magnesium copper tin antimonide Mg₄Cu₄Sn₃Sb (P-43m, #215) by PET-OMAD-S (machine-learned potential) → bulk modulus K 69 GPa
intermetallic NiRh₄Ga₅ (P4/mmm, #123) by DFT-r2SCAN → bulk modulus K 203 GPa
cadmium manganese uranium oxide CdMn₂UO₆ (P1, #1) by r2SCAN+U+rVV10 → bulk modulus K 92 GPa
intermetallic ScHfCu₆ (Pmm2, #25) by DFT-r2SCAN → bulk modulus K 136 GPa
palladium arsenide Pd₂As (Cmc2₁, #36) by DFT-r2SCAN → bulk modulus K 126 GPa
magnesium zirconium hydride Mg₂Zr₃H₁₀ (R-3m, #166) by DFT-PBEsol → bulk modulus K 94 GPa
La₃SeS₃ (R-3, #148) by r2SCAN+rVV10 → bulk modulus K 70 GPa
chromium boride Cr₃B₂ (P4/mbm, #127), spin-unpolarized by DFT-r2SCAN → bulk modulus K 320 GPa